Calculated properties

| formula | symmetry | functional | result |
|---|---|---|---|
| NaCeClF4 | C2/m | r2SCAN shifted to the HSE06 gap | refractive index n_b at 589 nm 1.61; refractive index n for 589 nm light polarised at 36° to the c axis 1.81; refractive index at 589 nm for light polarized at 47° to a 2.16 |
| Na3Sr3Bi2Sb | P-62m | r2SCAN shifted to the HSE06 gap with spin–orbit coupling | real part of the refractive index at 589 nm with the electric field perpendicular to c 4.22; refractive index along the c axis at 589 nm 3.55 |
| RbBe2MnCl8 | P-1 | r2SCAN+U+rVV10 shifted to the HSE06 gap | refractive index n for 589 nm light polarised at 26° to the c axis 1.53; refractive index at 589 nm for light polarized at 17° to a 1.60; principal refractive index at 589 nm (19° from b) 1.75 |
| InGaSnF6 | P3m1 | r2SCAN+rVV10 shifted to the HSE06 gap | real part of the refractive index at 589 nm with the electric field perpendicular to c 1.87; refractive index along the c axis at 589 nm 1.81 |
| C18H10Br2N2O2S | C2/c | r2SCAN+rVV10 shifted to the HSE06 gap | refractive index n_b at 589 nm 1.86; refractive index n for 589 nm light polarised at 21° to the c axis 1.86; refractive index at 589 nm for light polarized at 55° to a 2.41 |
| NaTlAc2Te4 | P2/m | r2SCAN+rVV10 shifted to the HSE06 gap | n(589 nm) nearly ⊥ ab 2.88; refractive index n_b at 589 nm 3.01; refractive index at 589 nm for light polarized at 3° to a 3.01 |
| CaY2VO6 | P1 | r2SCAN+U shifted to the HSE06 gap | refractive index n for 589 nm light polarised at 55° to the c axis 1.99; principal refractive index at 589 nm (35° from b) 2.02; refractive index at 589 nm for light polarized at 24° to a 2.10 |
| Mg2V2O7 | C2/c | r2SCAN shifted to the HSE06 gap | refractive index at 589 nm nearly normal to the bc plane 1.91; refractive index n for 589 nm light polarised at 4° to the c axis 1.99; refractive index n_b at 589 nm 1.99 |
| AgNb3O8 | P21/c | r2SCAN shifted to the HSE06 gap | refractive index at 589 nm for light polarized at 36° to a 2.33; refractive index n_b at 589 nm 2.41; refractive index n for 589 nm light polarised at 19° to the c axis 2.47 |
| C6H6O5S | P21/c | r2SCAN+rVV10 shifted to the HSE06 gap | refractive index at 589 nm for light polarized at 9° to a 1.62; n(589 nm) nearly ⊥ ab 1.81; refractive index n_b at 589 nm 1.91 |
| C10H16ClN | P21 | r2SCAN+rVV10 shifted to the HSE06 gap | refractive index at 589 nm nearly normal to the bc plane 1.63; refractive index n_b at 589 nm 1.63; refractive index n for 589 nm light polarised at 10° to the c axis 1.73 |
| LiGd(CN2)2 | P21/m | r2SCAN shifted to the HSE06 gap | refractive index n_b at 589 nm 1.84; refractive index at 589 nm for light polarized at 33° to a 2.10; refractive index n for 589 nm light polarised at 43° to the c axis 2.34 |
| Mg3In2F8 | C2/m | r2SCAN+rVV10 shifted to the HSE06 gap | refractive index at 589 nm nearly normal to the bc plane 1.61; refractive index n for 589 nm light polarised at 3° to the c axis 1.78; refractive index n_b at 589 nm 1.81 |
| Na6MnO4 | P63mc | r2SCAN+U shifted to the HSE06 gap | real part of the refractive index at 589 nm with the electric field perpendicular to c 1.90; refractive index along the c axis at 589 nm 1.84 |
| SrLaAuSe2S | Cmcm | r2SCAN+rVV10 shifted to the HSE06 gap | index of refraction along a at a wavelength of 589 nm 3.04; refractive index n_b at 589 nm 2.98; refractive index along the c axis at 589 nm 2.94 |
| AcMgPbI | R-3m | r2SCAN shifted to the HSE06 gap with spin–orbit coupling | real part of the refractive index at 589 nm with the electric field perpendicular to c 4.58; refractive index along the c axis at 589 nm 4.05 |
| MgMoF6 | R-3 | r2SCAN+U shifted to the HSE06 gap | real part of the refractive index at 589 nm with the electric field perpendicular to c 1.57; refractive index along the c axis at 589 nm 1.59 |
| CaCe(BO3)2 | R-3 | r2SCAN shifted to the HSE06 gap | real part of the refractive index at 589 nm with the electric field perpendicular to c 1.96; refractive index along the c axis at 589 nm 1.84 |
| C21H13N3O2 | P-1 | r2SCAN+rVV10 shifted to the HSE06 gap | refractive index at 589 nm for light polarized at 32° to a 1.71; principal refractive index at 589 nm (42° from b) 2.15; refractive index n for 589 nm light polarised at 12° to the c axis 2.39 |
| BaSmAgS3 | Cmcm | r2SCAN+rVV10 shifted to the HSE06 gap | index of refraction along a at a wavelength of 589 nm 2.62; refractive index n_b at 589 nm 2.54; refractive index along the c axis at 589 nm 2.58 |
| BaPd(IO3)4 | P1 | r2SCAN shifted to the HSE06 gap | refractive index at 589 nm for light polarized at 12° to a 1.92; principal refractive index at 589 nm (31° from b) 2.01; refractive index n for 589 nm light polarised at 19° to the c axis 2.11 |
| Si2SeS3 | Cm | r2SCAN+rVV10 shifted to the HSE06 gap | refractive index at 589 nm for light polarized at 17° to a 2.07; refractive index n for 589 nm light polarised at 47° to the c axis 2.15; refractive index n_b at 589 nm 2.33 |
| Rb2SmAcSe4 | P2/m | r2SCAN+rVV10 shifted to the HSE06 gap | refractive index at 589 nm normal to the ab plane 2.25; refractive index n_b at 589 nm 2.40; index of refraction along a at a wavelength of 589 nm 2.40 |